Li2VO9S2 [I4cm, tetragonal] / r2SCAN+U / max. atomic-sphere spin moment m_s 0.72 μ_B / splitting between spin-up and spin-down bands averaged over the top 1 eV of filled states 0.000 eV / mean spin-splitting energy over the first 1 eV of the unoccupied bands 0.00 eV
Ca5SiO12P2 [P212121, orthorhombic] / r2SCAN shifted to the HSE06 gap / absorption threshold for vertical transitions at α = 1 μm⁻¹ 7.27 eV / computed onset energy in excess of the band gap E_g 0.64 eV / absorption threshold for vertical transitions at α = 10 μm⁻¹ 8.20 eV / absorption coefficient at 589 nm from direct transitions 0.00 per μm / theoretical maximum power conversion efficiency of a 0.5 μm thick solar cell from direct absorption 0.0 %
PdRh2Mg5 [Pbam, orthorhombic] / r2SCAN meta-GGA / average Mg Bader charge 1.52 e / average Rh Bader charge -2.69 e / average Pd Bader charge -2.23 e
TaTiO4 [Cmm2, orthorhombic], (0 1 0) slab / r2SCAN meta-GGA / E_vac − E_F 4.21 eV
Sc4Co3Pd [P4/mmm] / r2SCAN meta-GGA / position of the reflectivity dip 620 nm / reflectance R(λ_dip) 42 %
Al2CuSe3I [Cm, monoclinic] / r2SCAN+rVV10 / absolute value of the nuclear quadrupole coupling constant of iodine 698 MHz / highest zero-field quadrupole resonance frequency of the I nuclei 188 MHz
erbium oxysulphide [P-3m1, trigonal] / r2SCAN meta-GGA / absolute value of the nuclear quadrupole coupling constant of sulfur 3.02 MHz / highest zero-field quadrupole resonance frequency of the S nuclei 1.51 MHz
non-crystalline Si0.6La0.18Al0.12Ti0.1O1.85 / r2SCAN+rVV10 (remark: a learned potential made the glass) / mass density (ρ) 3.312 g cm⁻³ / Young's modulus (Y) 73.634 GPa / cation coordination number (mean) 4.742 / average bond distance 1.932 Å / formation energy -3.172 eV per atom
Fe2AgNaS4 [I-4, tetragonal] / r2SCAN meta-GGA / calculated density 3.55 g cm⁻³ / decomposition energy (negative if stable) 9 meV/atom / crystal binding energy relative to isolated atoms 3.81 eV per atom
Mo3SeCl7 [Cm] / r2SCAN+U+rVV10 / electron effective mass along a direction 2° from [001] 6.0 m₀ / electron effective mass along the b axis 12 m₀
ordered Cd0.25Hg0.5Zn0.25Te [P-42m, tetragonal], antimony-on-zinc substitution, 1 in 4 / DFT (PBEsol) (remark: doubtful) / substitutional energy 1.90 eV
FeNiSbAs [P21/m] / r2SCAN meta-GGA / calculated density 8.05 g cm⁻³ / decomposition energy (negative if stable) 61 meV/atom / crystal binding energy relative to isolated atoms 3.81 eV per atom / DOS at E_F 0.47 per eV per atom
SrAu2Sb [Cmcm] / r2SCAN meta-GGA / position of the reflectivity dip 690 nm / reflectance R(λ_dip) 46 %
CrMnK2N4 [C2, monoclinic] / HSE06 hybrid DFT / computed band gap in one spin channel 1.03 eV
AgCrSe2O6 [Pna21, orthorhombic] / HSE06 hybrid DFT / computed energy gap 3.88 eV
Sr2N [R-3m], no spin / r2SCAN meta-GGA / calculated density 3.52 g cm⁻³ / crystal binding energy relative to isolated atoms 3.48 eV per atom / DOS at E_F 0.289 per eV per atom; vs expt.: Sr2N (R-3m): density = 3.547 g/cm³ (X-ray)
V4CaO9 [P4/n, tetragonal] / r2SCAN+U / mass density at 300 K 3.68 g cm⁻³ / bulk modulus K_0 in the static approximation 51 GPa
AsIF3 [Pc, monoclinic] / r2SCAN+rVV10 / lightness (L*) 54 / a* coordinate in CIELAB color space -3 / CIELAB b* 6 / colour coordinate C* (CIELAB) 7
pyrite-type ruthenium(IV) sulfide [Pa-3, cubic], phosphorus-on-sulfur substitution / r2SCAN with HSE06 band edges (remark: further charges may be stable) / charge-state transition level (0/-) referenced to the VBM 0.06 eV / charge-state transition level (0/-) under the CBM 1.68 eV
Mo3N2 [R-3c, rhombohedral] / r2SCAN meta-GGA / second-order elastic constant C11 547 GPa / second-order elastic constant C12 207 GPa / second-order elastic constant C13 242 GPa / second-order elastic constant C33 505 GPa / second-order elastic constant C44 138 GPa / second-order elastic constant C14 -2.0 GPa
MnCuTeO6 [P42nm, tetragonal] / r2SCAN meta-GGA / maximum on-site magnetic moment 2.73 μ_B / magnetic polarization J 0.25 T / E(lowest non-FM order) − E(FM) -49 meV per magnetic atom
Sc3TaO7 [C2221] / r2SCAN meta-GGA / Ta–O nearest-neighbor distance 1.89 Å / Sc–O nearest-neighbor distance 2.05 Å
chalcopyrite zinc tin antimonide, native antimony interstitial, in the growth that favours it most / r2SCAN+rVV10 with HSE06 band edges (remark: further charges may be stable) / formation energy with the Fermi level at midgap 2.54 eV
tetragonal LaVO4 [I41/amd] / r2SCAN meta-GGA / second-order elastic constant C11 198 GPa / second-order elastic constant C12 36.7 GPa / second-order elastic constant C13 78.1 GPa / second-order elastic constant C33 294 GPa / second-order elastic constant C44 36.2 GPa / second-order elastic constant C66 6.1 GPa